a-SiO1.71N0.19/GaN by r2SCAN with hybrid band edges (remark: a learned potential made the glass) => hole barrier 1.538 eV
(11-20)-oriented magnesium selenide surface in R3m, rhombohedral, terminated by MgSe over MgSe, from the bulk band edges by HSE06 => surface ionization energy 6.90 eV
Hg2H2F7 in P-1 by r2SCAN+rVV10 => calculated band gap with spin-orbit coupling 0.00 eV
RhZrAs in Pnma, orthorhombic by r2SCAN => absorption of a small sphere in water (400 to 700 nm) 11 μm²/μm³, absorption of a small sphere in water (700 to 1350 nm) 3.0 μm²/μm³
KHgSb in P63/mmc by r2SCAN+rVV10 => shear modulus 16.7 GPa, Young's modulus 41.2 GPa, Poisson ratio 0.23, density 5.99 g/cm³, hydrostatic bulk modulus 19.6 GPa, universal anisotropy index 1.7
stibnite Sb2S3 in Pnma, Cr on Sb's site, site 4c at 0.35 0.25 0.96, in the growth that favours it most by r2SCAN+rVV10 with HSE06 band edges => formation energy with Fermi level at valence band top (charge +3) 0.87 eV, formation energy with Fermi level at valence band top (charge +2) 1.00 eV, formation energy with Fermi level at valence band top (charge +1) 0.91 eV, formation energy with Fermi level at valence band top (charge 0) 0.86 eV, formation energy with Fermi level at valence band top (charge -1) 2.23 eV
Zr13Zn2 in P-1, (11-2) surface by r2SCAN => surface energy 1.69 J/m²
vanadium antimonate in Pnna, orthorhombic by r2SCAN => nearest neighbours (V–O) 1.66 Å, nearest neighbours (Sb–O) 2.02 Å